| Formula | Space group | Theory | Result |
|---|---|---|---|
| W2RhPt3 | Cm | r²SCAN | total magnetic moment per formula unit 0.00 μB |
| monoclinic AgGeSiP₃ | Cc, no. 9 | HSE | magnetic moment per formula unit 0.00 μB |